According to r2SCAN-L, Ru2GaAlGe [Cmcm] has a unit-cell volume of 279.4 Å³ and a number of atoms in the cell of 20. According to PBE+D3(BJ), alpha-platinum(IV) oxide [P63mc] has a unit-cell volume of 72.31 Å³, a number of formula units Z of 2 and a volume per atom of 12.05 Å³. According to PET-OMat-S (machine-learned potential), Pd2TeS3 [P21] has a unit-cell volume of 228.5 Å³ and a number of formula units Z of 2. At the PET-MAD-S 1.6 (machine-learned potential) level, Ga3N2As [Imm2] shows a unit-cell volume of 173.2 Å³ and a number of atoms in the cell of 12. At the HSE level, RbAgSnCl6 [P312] shows a unit-cell volume (9 atoms) of 296.6 Å³ and a volume per atom of 32.95 Å³. According to r²SCAN, Sc5Ir6Ga [Immm] has a unit-cell volume of 385.0 Å³, a number of atoms in the cell of 24 and a volume per atom of 16.04 Å³. At the GGA-PBEsol level, Ga5PAsSb3 [R3m] shows a unit-cell volume (hexagonal axes) of 768.7 Å³ and a number of formula units Z of 3. At the vdW-DF3-opt2 level, AsS2 [P-3m1] shows a unit-cell volume (Z = 1) of 60.34 Å³ and a volume per atom of 20.11 Å³. According to PET-OMAD-S (machine-learned potential), ZnBr2 [I-42d] has a unit-cell volume of 354.2 Å³, a number of formula units Z of 4 and a volume per atom of 29.52 Å³. At the r²SCAN level, Zr7C4N2S2 [P-3m1] shows a unit-cell volume (Z = 1) of 217.1 Å³. According to PET-OMAD-S (machine-learned potential), ScCuS2 [P3m1] has a unit-cell volume of 69.94 Å³ and a number of formula units Z of 1. At the r²SCAN level, MgBeSe2 [I-42d] shows a unit-cell volume of 341.0 Å³ and a number of atoms in the cell of 16. At the r2SCAN+rVV10 level, GeSiCSn [P-4m2] shows a unit-cell volume of 144.7 Å³ and a number of formula units Z of 2. At the vdW-DF3-opt2 level, Ca2Ag2SeTeF2 [P4mm] shows a unit-cell volume of 153.5 Å³ and a number of formula units Z of 1. At the r2SCAN-L level, Nb2Au3 [I4/mmm] shows a unit-cell volume (Z = 2) of 177.3 Å³. According to PET-MAD-S 1.6 (machine-learned potential), ordered Sn0.4375Ge0.125Si0.4375 [P3m1] has a unit-cell volume of 425.9 Å³ and a number of atoms in the cell of 16. At the GGA-PBEsol level, Sr3Sc2Li2O5Se2 [I4/mmm] shows a unit-cell volume of 449.8 Å³, a number of atoms in the cell of 28 and a volume per atom of 16.06 Å³. At the r²SCAN level, Ba3Ca4Mg [P4/mmm] shows a unit-cell volume of 388.1 Å³, a number of atoms in the cell of 8 and a volume per atom of 48.51 Å³. At the r2SCAN+rVV10 level, C16H16ClNO2 [P-1] shows a unit-cell volume (72 atoms) of 665.3 Å³ and a volume per atom of 9.240 Å³. At the PET-OMAD-S (machine-learned potential) level, W3TaMo2Al2 [Pmm2] shows a unit-cell volume of 123.0 Å³, a number of formula units Z of 1 and a volume per atom of 15.38 Å³. At the MACE-MPA-0 (machine-learned potential) level, PbSrHfZrO6 [F-43m] shows a unit-cell volume (40 atoms) of 582.6 Å³. At the r2SCAN+rVV10 level, PbYCl5 [C2] shows a unit-cell volume of 697.8 Å³ and a number of formula units Z of 4. At the r²SCAN level, Gd3Te4 [I-43d] shows a unit-cell volume of 835.2 Å³ and a number of atoms in the cell of 28. According to GGA-PBE, Y3Ag2 [P4/mbm] has a unit-cell volume (Z = 2) of 261.9 Å³.